{"formula": "GaBPSb", "sg": "P3m1", "case": "biaxially strained by +1% in the (0001) plane", "xc": "GLLB-SC", "hole eff. mass (directional harmonic avg.) [m₀]": 0.234}
{"formula": "ZnMnCrO4", "sg": "C2/c", "xc": "r2SCAN", "site magnetic moment (max.) [Bohr magnetons]": 3.24, "saturation magnetisation μ_0M_s [T]": 0.00, "ferromagnetic stabilization energy relative to the lowest competing magnetic order [meV per magnetic atom]": -52}
{"formula": "ScInAlN3", "sg": "P3m1", "case": "O-for-N substitution (O_N) (next to 3 Al and 3 Sc), 1 out of 12", "xc": "LDA", "a [Å]": 3.083, "lattice constant c [Å]": 7.589, "average distance from the dopant site to its 6 nearest neighbors [Å]": 2.200, "volume change per atom [%]": -0.018}
{"formula": "K4IBr3", "sg": "Pm-3m", "xc": "PBE", "volume [Å³/atom]": 40}